Simulation summary

crystal; space group; case; functional; remark; result
Ga₂Al₅As₇; Imm2; neutral oxygen interstitial defect, 28-atom cell; DFT-r2SCAN; -; largest shift of a host atom 0.528 Å
YIrGa; Pnma; -; DFT-r2SCAN; -; "electrons per atom (filled shells, Ga 4p) 2.3; band centre from the Fermi level (filled shells, Ga 4p) -2.96 eV"
orthorhombic CaZrO₃; -; -; DFT-r2SCAN; -; "nearest neighbours (Zr–O) 2.10 Å; nearest neighbours (Ca–O) 2.33 Å"
ScAl3N4; Cm; holes; HSE06 with spin–orbit coupling; -; "Seebeck coefficient at 600 K (doping 1e+18 per cm³) 838 μV/K; Seebeck coefficient at 600 K (doping 1e+19 per cm³) 640 μV/K; Seebeck coefficient at 600 K (doping 1e+20 per cm³) 441 μV/K; Seebeck coefficient at 600 K (doping 1e+21 per cm³) 244 μV/K"
HfZr3N4O2; Amm2; -; DFT-HSE06; -; computed band gap 2.77 eV
SrFe2As2; I4/mmm; -; r2SCAN+D4; the same as without the splitting, since it is a metal in r²SCAN+D4; highest phonon at Γ with LO-TO splitting 261 cm⁻¹
Sr₂IrO₃; Immm; -; vdW-DF-cx; -; density of states within about 0.2 eV of the Fermi level 0.266 states/eV per atom
HoCuS2; Pnma; interstitial S; r2SCAN with HSE06 band edges; "further charges may be stable; 4f levels left out"; "transition level above valence band (0/-2) 1.73 eV; transition level below conduction band (0/-2) 0.90 eV"
Rh₃PtGa₂; Pmc2₁; -; DFT-r2SCAN; -; states at the Fermi level 0.64 per eV per atom
HfO₂ (210) [Pca2₁] on top of AlPO₄ (10-10) [P3₁21]; -; -; r2SCAN+rVV10 with HSE06 band edges; -; "valence offset (film less substrate) 4.01 eV; conduction offset (film less substrate) 2.21 eV"
LuBiO₄; P2₁/c; -; DFT-r2SCAN; -; "computed least direct gap 1.19 eV; computed band gap with spin-orbit coupling 1.12 eV"
IrSeBr; P3m1; -; r2SCAN shifted to the HSE06 gap with spin–orbit coupling; -; "computed onset above band gap 0.05 eV; onset of direct absorption at 10 per μm 2.24 eV; direct absorption at 589 nm 4.8 per μm; efficiency of an ideal solar cell 0.5 μm thick by direct absorption 23.1 %"